Calculated properties

Compound & Symmetry & Method & Volume of the conventional unit cell [Å³] & Number of atoms in the cell \\
\hline
Cs2PdSe2 & Immm & SCAN & 324.3 & 10 \\